* GaO (Imm2), at 600 K: DFT (r2SCAN) frequency at which the normalised accumulated lattice thermal conductivity for 100 nm crystallites reaches 50% 98 1/cm, frequency at which the normalised accumulated lattice thermal conductivity for 100 nm crystallites reaches 90% 198 1/cm
* Ba$_{2}$Sr$_{3}$As$_{4}$ (#14), H in an interstitial position (H$_{\mathrm{i}}$), at the chemical potential limit most favorable to the defect: r²SCAN+rVV10 with HSE06 band edges (remark: further charges may be stable) E$_{f}$(q = +1, E$_{F}$ = E$_{VBM}$) 0.26 eV, E$_{f}$(q = -1, E$_{F}$ = E$_{VBM}$) 1.38 eV
* monoclinic hafnium oxide (#14), Mg incorporated on the Hf sublattice neighboring an O vacancy (Mg$_{\mathrm{Hf}}$–V$_{\mathrm{O}}$): hybrid DFT (HSE06) (remark: at or just beyond a band edge in HSE06) (2-/3-) defect level above the top of the valence band 5.77 eV, (2-/3-) defect level below the bottom of the conduction band -0.09 eV
* AgAlSeS (#24), (101) face, outermost layer Ag, subsurface S, from the bulk band edges: hybrid DFT (HSE06) VBM depth below vacuum 6.38 eV